Computed values

Within r2SCAN+rVV10, monoclinic PuI2Br6 [C2/c] is found to have a unit cell volume (Z = 4) of 1373 Å³.